Simulation summary

compound	space group	functional	result
MgTi2Au	P21	r²SCAN	cell volume (Z = 12) 850.6 Å³
LaPaAl8C8	P-1	r²SCAN	cell volume V (Z = 1) 222.8 Å³; volume per atom 12.38 Å³
CdGa4P4Se	R3m	r²SCAN	unit cell volume (hexagonal axes, Z = 3) 649.0 Å³
Cs2Ca2NpO6	C2/m	r²SCAN	unit cell volume 431.6 Å³; number of atoms in the cell 22
Ba2Al2Sb3	C2/m	r²SCAN+rVV10	unit-cell volume 927.1 Å³; number of formula units Z 4
TiNiGe	Pnma	LDA	cell volume V (12 atoms) 157.2 Å³
Ra4GeSiS8	Pmc21	r²SCAN+rVV10	unit cell volume 777.3 Å³; number of formula units Z 2
Rb5CuO2Te	P4/mmm	mBEEF	unit cell volume 306.1 Å³; number of atoms in the cell 9